First-principles data

Meep, on r2SCAN with the gap of HSE06 gives Bi3InSe6 (R3m) a wire-grid polarisation extinction ratio for 193 nm light of 9.0 dB and a transmittance of the wire-grid polariser at a wavelength of 193 nm of 23 %.

Meep, on r2SCAN with the gap of HSE06 gives Ba4SrTiNb2O12 (R-3m) a wire-grid polarisation extinction ratio for 193 nm light of 45.5 dB and a transmittance of the wire-grid polariser at a wavelength of 193 nm of 28 %.

Meep, on r2SCAN with the gap of HSE06 gives Si$_{7}$Se$_{12}$S$_{2}$ (I-4) a wire-grid polarisation extinction ratio for 193 nm light of 49.7 dB and a transmittance of the wire-grid polariser at a wavelength of 193 nm of 27 %.

Meep, on r2SCAN with the gap of HSE06 predicts that GaAlI$_{4}$ (P2$_{1}$2$_{1}$2$_{1}$) has a wire-grid polarisation extinction ratio for 193 nm light of 42.7 dB and a transmittance of the wire-grid polariser at a wavelength of 193 nm of 28 %.

Meep, on r2SCAN+U with the gap of HSE06 predicts that copper titanate (CuTiO$_{3}$) (P-1) has a wire-grid polarisation extinction ratio for 193 nm light of 42.4 dB and a transmittance of the wire-grid polariser at a wavelength of 193 nm of 27 %.

Meep, on r2SCAN+U with the gap of HSE06 predicts that Mg11V6O26 (P-1) has a wire-grid polarisation extinction ratio for 193 nm light of 26.6 dB and a transmittance of the wire-grid polariser at a wavelength of 193 nm of 32 %.